Task: estimate the r2SCAN with HSE06's shift result for GeSbSe glass (atomic ratio Ge:Sb:Se = 35:8:57) (remark: a learned potential made the glass; this method failed a lab check: Tauc gap, between like materials).
Answer: computed Tauc gap 1.339 eV

Q: What does r2SCAN with HSE06's shift give for Ge31.7Zn2.4O65.9 glass (remark: a learned potential made the glass)?
A: The computed Tauc gap is 4.805 eV and the refractive index at 633 nm is 1.639.

Task: estimate the r2SCAN with HSE06's shift result for Hf22.2Ba16.7O61.1 glass (remark: a learned potential made the glass).
Answer: computed Tauc gap 5.202 eV and refractive index at 633 nm 1.933

Q: What does r2SCAN with HSE06's shift give for AsSbTeSe glass (atomic ratio As:Sb:Te:Se = 21:29:18:32) (remark: a learned potential made the glass; this method failed a lab check: Tauc gap, between like materials)?
A: The computed Tauc gap is 0.923 eV.